{"formula": "BaIrAl4Si2", "sg": "P4/mmm", "xc": "r2SCAN meta-GGA", "cell volume [Å³]": 153.4, "number of atoms in the cell": 8, "volume per atom [Å³]": 19.17}
{"formula": "VCu₇Ru", "sg": "Imm2", "xc": "MACE-MPA-0 (machine-learned potential)", "unit cell volume [Å³]": 225.2, "number of atoms in the cell": 18}
{"formula": "Dy₂NiCu₃Si₄", "sg": "P4̄m2", "xc": "r2SCAN meta-GGA", "unit cell volume (Z = 1) [Å³]": 152.6}
{"formula": "YCo", "sg": "Pnma", "xc": "r2SCAN meta-GGA", "volume of the unit cell (8 atoms) [Å³]": 168.0, "volume per atom [Å³]": 21.00}